Computed values

According to r2SCAN+rVV10, In2GeI8 [No. 12] has a unit cell volume (22 atoms) of 912.6 Å³ and a volume per atom of 41.48 Å³. According to PET-OMat-S (machine-learned potential), RuAl2 [No. 139] has a unit cell volume (Z = 2) of 84.06 Å³ and a volume per atom of 14.01 Å³. According to PBE, CeAsP [No. 129] has a unit cell volume (6 atoms) of 129.9 Å³ and a volume per atom of 21.64 Å³. At the MACE-MPA-0 (machine-learned potential) level, Ca2MgPt4Al3 [P-4m2] shows a unit cell volume of 194.5 Å³ and a number of atoms in the cell of 10. At the r2SCAN level, TiMnAs2 [No. 164] shows a unit cell volume (4 atoms) of 69.76 Å³. According to r2SCAN+rVV10, Sr(SH)I [P63mc] has a conventional cell volume of 234.4 Å³ and a number of formula units Z of 2. According to rVV10, HfTi2SnS8 [P3m1] has a cell volume V of 260.6 Å³, a number of atoms in the cell of 12 and a volume per atom of 21.71 Å³. According to PET-MAD-S 1.6 (machine-learned potential), BaHI [No. 129] has a unit cell volume (6 atoms) of 173.9 Å³.